Computed values

Np2PbRb2Se6 [No. 12] by r2SCAN+rVV10 → Np spin moment magnitude (with SOC) 2.89 Bohr magnetons
AuC2Sc4Zn [No. 187] by DFT-r2SCAN → Zn spin moment magnitude (with SOC) 0.18 Bohr magnetons, total spin magnetization with SOC 0.30 μB per formula unit
MnCu4Au5 [P4/mmm] by DFT-r2SCAN → Mn spin moment magnitude (with SOC) 4.17 Bohr magnetons, total spin magnetization with SOC 4.35 μB per formula unit
IrO6Ra2Zn [No. 225] by DFT-r2SCAN → Ir spin moment magnitude (with SOC) 1.04 Bohr magnetons, O spin moment magnitude (with SOC) 0.18 Bohr magnetons
NiO2Te [No. 166] by r2SCAN+U → Ni spin moment magnitude (with SOC) 1.68 Bohr magnetons
BiCaSc [No. 139] by r2SCAN+rVV10 → Sc spin moment magnitude (with SOC) 0.52 Bohr magnetons, total spin magnetization with SOC 0.75 μB per formula unit
AsMnTe4 [No. 10] by r2SCAN+rVV10 → Mn spin moment magnitude (with SOC) 3.45 Bohr magnetons, Te spin moment magnitude (with SOC) 0.14 Bohr magnetons, total spin magnetization with SOC 2.66 μB per formula unit
gamma-K5Mo4O16Yb by DFT-r2SCAN → Yb spin moment magnitude (with SOC) 0.87 Bohr magnetons, total spin magnetization with SOC 0.92 μB per formula unit
CdMg2O6Pu [No. 146] by r2SCAN+U → Pu spin moment magnitude (with SOC) 2.03 Bohr magnetons, total spin magnetization with SOC 1.93 μB per formula unit
Rb3Pu(PO4)2 [C2/m] by DFT-r2SCAN → Pu spin moment magnitude (with SOC) 4.28 Bohr magnetons, total spin magnetization with SOC 4.86 μB per formula unit
F3FeFr [No. 12] by r2SCAN+U → Fe spin moment magnitude (with SOC) 3.47 Bohr magnetons
CaO6TeV [No. 163] by DFT-r2SCAN → V spin moment magnitude (with SOC) 0.77 Bohr magnetons
RbTl2NpF8 [I-4m2] by DFT-r2SCAN → Np spin moment magnitude (with SOC) 1.70 Bohr magnetons, total spin magnetization with SOC 1.88 μB per formula unit
Au4TiY [No. 123] by DFT-r2SCAN → Ti spin moment magnitude (with SOC) 0.56 Bohr magnetons
Zr2NiSb [P21/m] by DFT-r2SCAN → Ni spin moment magnitude (with SOC) 0.17 Bohr magnetons
Br6NaPuV [No. 163] by r2SCAN+U → Pu spin moment magnitude (with SOC) 4.65 Bohr magnetons, V spin moment magnitude (with SOC) 2.60 Bohr magnetons
Cl5Na2Pu [No. 63] by r2SCAN+rVV10 → Pu spin moment magnitude (with SOC) 4.51 Bohr magnetons, total spin magnetization with SOC 4.86 μB per formula unit
Na3Y3PuSe8 [R-3m] by r2SCAN+rVV10 → Pu spin moment magnitude (with SOC) 3.97 Bohr magnetons
Cs2MnO4Sn [No. 82] by r2SCAN+U → Mn spin moment magnitude (with SOC) 4.04 Bohr magnetons
Cs3Ce3PuSe8 [R-3m] by r2SCAN+rVV10 → Ce spin moment magnitude (with SOC) 0.80 Bohr magnetons, Pu spin moment magnitude (with SOC) 4.43 Bohr magnetons, total spin magnetization with SOC 6.82 μB per formula unit
BaCs2O7Pu2 [No. 139] by DFT-r2SCAN → Pu spin moment magnitude (with SOC) 2.42 Bohr magnetons
ZnCoTeO6 [P-31c] by r2SCAN+U → Co spin moment magnitude (with SOC) 0.96 Bohr magnetons
HfIn3Sc5 [No. 193] by DFT-r2SCAN → Hf spin moment magnitude (with SOC) 0.62 Bohr magnetons, total spin magnetization with SOC 1.50 μB per formula unit
K3Y3NpSe8 [R-3m] by r2SCAN+rVV10 → Np spin moment magnitude (with SOC) 2.90 Bohr magnetons